Simulation summary

Within r2SCAN+U, Li5Ni4MnO10 (P-1) is found to have an electron mass 9° off the a-axis of 1.2 m_0, a me* at 16° from the ab-plane normal of 3.6 m_0 and an electron mass 17° off the [1−10] direction of 5.3 m_0. Na2InSbSe4 (P2/m) was studied in r2SCAN+rVV10, where its electron mass 10° off the a-axis equals 0.29 m_0, its me*[010] equals 0.33 m_0 and its me* at 10° from the ab-plane normal equals 0.43 m_0. Within r2SCAN+rVV10, YBi2S4Cl (C2/m) is found to have a me*[010] of 0.21 m_0, an electron mass 17° off the [101] direction of 0.27 m_0 and an electron mass 8° off the [10−1] direction of 0.54 m_0. Within r2SCAN+rVV10, Cs4NaCuO2Se (P4/mmm) is found to have a mn* parallel to the (001) plane of 0.55 m_0 and an electron effective mass along c of 0.35 m_0. Within r2SCAN meta-GGA, Rb2Tl4O7 (P-31m) is found to have a mn* parallel to the (001) plane of 0.20 m_0 and an electron effective mass along c of 0.21 m_0. Ag3ReBr2F6 (C2/m) was studied in r2SCAN meta-GGA, where its conduction-band effective mass along a equals 5.5 m_0 and its me*[010] equals 16 m_0. Within r2SCAN meta-GGA, Ba3CuNb2O9 (C2/m) is found to have a me*[010] of 2.2 m_0, an electron mass 21° off the [10−1] direction of 3.0 m_0 and an electron mass 2° off the [101] direction of 18 m_0. Within r2SCAN+rVV10, Cs2O2 (Immm) is found to have an electron effective mass along c of 0.55 m_0, a conduction-band effective mass along a of 0.56 m_0 and a me*[010] of 0.70 m_0. Within r2SCAN+rVV10, TeSe2 (R-3m) is found to have a mn* parallel to the (001) plane of 0.10 m_0 and an electron effective mass along c of 0.13 m_0. Within r2SCAN+rVV10, C15H13F2NO4 (P-1) is found to have an electron mass 4° off the a-axis of 2.5 m_0 and an effective electron mass at 10° to the b* axis of 9.5 m_0. Within r2SCAN meta-GGA, Ba3MgSi2 (Ibam) is found to have an electron effective mass along c of 0.24 m_0, a conduction-band effective mass along a of 0.25 m_0 and a me*[010] of 1.1 m_0. VBr2·2H2O (C2/m) was studied in r2SCAN+U+rVV10, where its me* at 24° from the ab-plane normal equals 0.96 m_0, its [10−1]-direction electron mass equals 1.4 m_0 and its me*[010] equals 28 m_0. Within r2SCAN+rVV10, C2H5IN6PbS (P2_1/c) is found to have an electron mass 23° off the [101] direction of 2.0 m_0, a me*[010] of 2.4 m_0 and an electron mass 7° off the [10−1] direction of 5.3 m_0. Cs8In2O7 (P2_1/c) was studied in r2SCAN+rVV10, where its electron mass 2° off the a-axis equals 0.41 m_0 and its electron effective mass perpendicular to that direction equals 0.38 m_0. Ba7CoV6O21Cl4 (Cmcm) was studied in r2SCAN+U, where its electron effective mass along c equals 5.6 m_0. Within r2SCAN meta-GGA, NaTm(SeO4)2 (P-1) is found to have a me* at 25° from the (100) plane normal of 0.50 m_0, a me* at 19° from the ab-plane normal of 0.59 m_0 and a conduction-band effective mass at 28° to the b direction of 0.65 m_0. Within r2SCAN+rVV10, Cs2Cu2NpSe4 (C2/m) is found to have a me*[010] of 3.0 m_0 and a me* at 8° from the (100) plane normal of 17 m_0. BaTcO4 (I4_1/a) was studied in r2SCAN meta-GGA, where its mn* parallel to the (001) plane equals 1.8 m_0 and its electron effective mass along c equals 5.4 m_0. Within r2SCAN+rVV10, P2Te2S9 (Cc) is found to have a me* at 2° from the ab-plane normal of 1.6 m_0, an electron mass 2° off the a-axis of 2.3 m_0 and a me*[010] of 12 m_0. Within r2SCAN+U, Ba4NiO6 (R-3c) is found to have a mn* parallel to the (001) plane of 5.2 m_0 and an electron effective mass along c of 4.9 m_0. Tl3Mg2PaS6 (C2/m) was studied in r2SCAN meta-GGA, where its me* at 6° from the ab-plane normal equals 1.6 m_0, its electron mass 6° off the a-axis equals 3.5 m_0 and its me*[010] equals 3.6 m_0. BaLu2O4 (Pnma) was studied in r2SCAN meta-GGA, where its me*[010] equals 0.34 m_0, its electron effective mass along c equals 0.89 m_0 and its conduction-band effective mass along a equals 1.1 m_0. C14H14CuIN2O2 (Pc) was studied in r2SCAN+rVV10, where its me*[010] equals 4.3 m_0, its me* at 2° from the ab-plane normal equals 12 m_0 and its electron mass 2° off the a-axis equals 16 m_0. Fe3OF5 (P1) was studied in r2SCAN+U, where its conduction-band effective mass at 16° to the b direction equals 40 m_0.